Calculated properties

formula; symmetry; case; theory; result; measured
strontium tungsten oxide SrWO₄; Cmc2₁; -; DFT-PBEsol; lowest optical phonon at the zone centre (negative if imaginary) -152.1 cm⁻¹; -
NaAsTi₂O₆; C2/m; -; DFT-PBEsol; "lowest optical phonon at the zone centre (negative if imaginary) -136.2 cm⁻¹; mean electronic relative permittivity 5.586; long-wavelength refractive index (mean over directions) 2.364"; -
Sc₄AsSe₃; Cmmm; -; vdW-DF2; lowest optical phonon at the zone centre (negative if imaginary) 81.37 cm⁻¹; -
intermetallic Ni₄W; I4/m; -; DFT (r2SCAN); lowest optical phonon at the zone centre (negative if imaginary) 179.4 cm⁻¹; -
Zn₃Mg₃S₂Te₄; P3m1; lattice fixed to that of Cd₃Zn₃S₂Te₄; DFT (r2SCAN); lowest optical phonon at the zone centre (negative if imaginary) 26.90 cm⁻¹; -
HgIn₄SeTe₂; P2/m; -; hybrid DFT (HSE06); lowest optical phonon at the zone centre (negative if imaginary) 24.78 cm⁻¹; -
Ba2BN2Br; R-3m; -; DFT-PBEsol; "lowest optical phonon at the zone centre (negative if imaginary) 39.75 cm⁻¹; mean electronic relative permittivity 3.851; mean lattice thermal conductivity at 300 K 2.915 W/(m K); lattice thermal conductivity across the c axis at 300 K 3.564 W/(m K); lattice thermal conductivity along the c axis at 300 K 1.616 W/(m K); mean lattice thermal conductivity at 300 K with a single isotope of each element 2.932 W/(m K)"; -
intermetallic AgCu₈; I4/mmm; +0.8% (001) biaxial strain; EAM (force field); lowest optical phonon at the zone centre (negative if imaginary) 58.12 cm⁻¹; -
yttrium niobium oxide YNbO₄; P2/c; -; PET-OMat-S (machine-learned potential); "lowest optical phonon at the zone centre (negative if imaginary) 127.8 cm⁻¹; mean lattice thermal conductivity at 300 K 5.046 W/(m K); mean lattice thermal conductivity at 300 K with a single isotope of each element 5.048 W/(m K)"; -
ZrRb₂ClI₃Br₂; Cm; uniaxial [001] strain of +2%; DFT (r2SCAN); "lowest optical phonon at the zone centre (negative if imaginary) 16.75 cm⁻¹; mean electronic relative permittivity 3.423; long-wavelength refractive index (mean over directions) 1.850"; -
SiC; Imm2; -; DFT (r2SCAN); "lowest optical phonon at the zone centre (negative if imaginary) 324.5 cm⁻¹; mean lattice thermal conductivity at 300 K 270.7 W/(m K); mean lattice thermal conductivity at 300 K with a single isotope of each element 293.9 W/(m K)"; SiC (α, P63mc): thermal conductivity = 490 W/(m K) (300 K)
intermetallic Hf₂InAl; I4̄m2; -; MACE-MPA-0 (machine-learned potential); lowest optical phonon at the zone centre (negative if imaginary) 67.90 cm⁻¹; -
hcp Co; -; uniaxial [11̄00] strain of -1%; DFT-PBEsol; lowest optical phonon at the zone centre (negative if imaginary) 162.5 cm⁻¹; -
Cd₂STe; Pmn2₁; pressurized to 0.5 GPa; DFT (r2SCAN); lowest optical phonon at the zone centre (negative if imaginary) 32.33 cm⁻¹; -
CdBe₂S₂Se; Cmc2₁; -; DFT-PBEsol; "lowest optical phonon at the zone centre (negative if imaginary) 61.26 cm⁻¹; mean electronic relative permittivity 6.284; long-wavelength refractive index (mean over directions) 2.507"; -
intermetallic ZnRuGa; Pmmm; lattice fixed to that of MgRuGa; SOGGA; lowest optical phonon at the zone centre (negative if imaginary) 101.6 cm⁻¹; -
lanthanum rhodium arsenide LaRhAs; I4₁md; -; PET-OMat-S (machine-learned potential); lowest optical phonon at the zone centre (negative if imaginary) 49.57 cm⁻¹; -
Cr₂GeN; P6₃/mmc; -; MACE-MPA-0 (machine-learned potential); lowest optical phonon at the zone centre (negative if imaginary) 53.24 cm⁻¹; -
tantalum copper germanide TaCuGe₂; P4/nmm; -; DFT-PBEsol; lowest optical phonon at the zone centre (negative if imaginary) 73.67 cm⁻¹; -
intermetallic BaZnInSn; R3m; -; DFT-PBEsol; "lowest optical phonon at the zone centre (negative if imaginary) 53.11 cm⁻¹; resistivity from phonons at 300 K (in the basal plane) 53.39 μΩ cm; resistivity from phonons at 300 K (along c) 87.55 μΩ cm; electron-phonon coupling constant λ 0.695; electrons' mean free path at 300 K 3.858 nm"; -
copper iron antimonide CuFeSb; P4/nmm; -; PET-OMat-S (machine-learned potential); lowest optical phonon at the zone centre (negative if imaginary) 84.18 cm⁻¹; -
NaAlAsH; P63mc; at 6 GPa; PBE0; lowest optical phonon at the zone centre (negative if imaginary) 78.22 cm⁻¹; -
intermetallic MgPd₂Ga; P4/mmm; -; DFT (LDA); lowest optical phonon at the zone centre (negative if imaginary) 118.5 cm⁻¹; -
intermetallic YCu₃Al₂; P6/mmm; -; BEEF-vdW; lowest optical phonon at the zone centre (negative if imaginary) 25.03 cm⁻¹; -